First-principles data

* Fe2CoRuP2 (#26): r2SCAN+SOC MCA constant 0.22 MJ/m³, MCA energy 0.031 meV per magnetic atom, μ₀H_a 0.76 T, magnetic hardness parameter √(K/(μ₀M_s²)) 0.72, theoretical limit of the magnetic energy product (BH)_max 107 kJ/m³, net spin magnetization 0.73 T
* NiAs-type cobalt monoselenide: r2SCAN+SOC MCA constant 1.41 MJ/m³, MCA energy 0.27 meV per magnetic atom, μ₀H_a 6.7 T, magnetic hardness parameter √(K/(μ₀M_s²)) 2.50, theoretical limit of the magnetic energy product (BH)_max 56 kJ/m³, net spin magnetization 0.53 T
* CrPtB (#63): r2SCAN+SOC MCA constant 6.23 MJ/m³, MCA energy 1.3 meV per magnetic atom
* NbFe4P2 (#136): r2SCAN+SOC MCA constant 0.64 MJ/m³, MCA energy 0.085 meV per magnetic atom, μ₀H_a 1.3 T, magnetic hardness parameter √(K/(μ₀M_s²)) 0.75, theoretical limit of the magnetic energy product (BH)_max 286 kJ/m³, net spin magnetization 1.20 T
* MnCuAu4 (#123): r2SCAN+SOC MCA constant -1.77 MJ/m³
* Ti4InBi (#65): r2SCAN+SOC MCA constant 0.077 MJ/m³, MCA energy 0.014 meV per magnetic atom
* VPd3Pt4 (#139): r2SCAN+SOC MCA constant 0.91 MJ/m³, MCA energy 0.68 meV per magnetic atom
* MnRh4Al3 (#139): r2SCAN+SOC MCA constant -0.21 MJ/m³, MCA energy -0.14 meV per magnetic atom, net spin magnetization 0.50 T
* MnIr3 (#12): r2SCAN+SOC MCA constant 3.20 MJ/m³, MCA energy 1.1 meV per magnetic atom
* Na2CoGa2O6 (#12): r2SCAN+SOC MCA constant 0.044 MJ/m³, MCA energy 0.033 meV per magnetic atom
* Ni8As (#139): r2SCAN+SOC MCA constant -0.81 MJ/m³, MCA energy -0.062 meV per magnetic atom, net spin magnetization 0.49 T
* FePt3Al (#15): r2SCAN+SOC MCA constant 4.41 MJ/m³, MCA energy 2.0 meV per magnetic atom, μ₀H_a 18 T, magnetic hardness parameter √(K/(μ₀M_s²)) 3.77, theoretical limit of the magnetic energy product (BH)_max 78 kJ/m³, net spin magnetization 0.62 T
* MnAgAuGa (#115): r2SCAN+SOC MCA constant -1.38 MJ/m³, MCA energy -0.56 meV per magnetic atom
* iron(III) arsenate (FeAsO4) (#82): r2SCAN+SOC MCA constant -0.22 MJ/m³, MCA energy -0.15 meV per magnetic atom
* TaCrB4 (#71): r2SCAN+SOC MCA constant 0.36 MJ/m³, MCA energy 0.12 meV per magnetic atom
* Y2Ni16Zn (#160): r2SCAN+SOC MCA constant 0.56 MJ/m³, μ₀H_a 3.9 T, magnetic hardness parameter √(K/(μ₀M_s²)) 2.34, theoretical limit of the magnetic energy product (BH)_max 26 kJ/m³, net spin magnetization 0.36 T
* MoNi6Pd (#123): r2SCAN+SOC MCA constant 0.22 MJ/m³, MCA energy 0.13 meV per magnetic atom
* Cr3GaC (#63): r2SCAN+SOC MCA constant 0.60 MJ/m³, MCA energy 0.074 meV per magnetic atom
* Hf3VGa2N2 (#156): r2SCAN+SOC MCA constant -0.35 MJ/m³, MCA energy -0.26 meV per magnetic atom
* IrV2S4 (C2/m): r2SCAN+SOC MCA constant 1.39 MJ/m³, MCA energy 0.49 meV per magnetic atom
* SnV3S6 (#193): r2SCAN+SOC MCA constant -0.15 MJ/m³, MCA energy -0.062 meV per magnetic atom
* Y3FeGa3Ge2 (P-62m): r2SCAN+SOC MCA constant 0.099 MJ/m³, MCA energy 0.11 meV per magnetic atom
* YFeAl5 (P4/mmm): r2SCAN+SOC MCA constant -0.20 MJ/m³, MCA energy -0.15 meV per magnetic atom
* Co4Ni15Pd (#123): r2SCAN+SOC MCA constant -1.13 MJ/m³, MCA energy -0.081 meV per magnetic atom, net spin magnetization 1.04 T
* MnPt9Cu2 (#123): r2SCAN+SOC MCA constant -1.68 MJ/m³, MCA energy -1.8 meV per magnetic atom
* Zn2Mn3O8 (#186): r2SCAN+SOC MCA constant 0.24 MJ/m³, MCA energy 0.065 meV per magnetic atom, μ₀H_a 0.75 T, magnetic hardness parameter √(K/(μ₀M_s²)) 0.69, theoretical limit of the magnetic energy product (BH)_max 125 kJ/m³, net spin magnetization 0.79 T